r2SCAN meta-GGA gives Au3Pd3Mg2 (space group No. 47) an interband ε2 averaged over 800–2500 nm of 30. r2SCAN meta-GGA predicts that Cu2O2F (space group No. 139) has an interband ε2 averaged over 800–2500 nm of 13. r2SCAN meta-GGA gives Co3Mn3Si2 (space group No. 160) an interband ε2 averaged over 800–2500 nm of 22.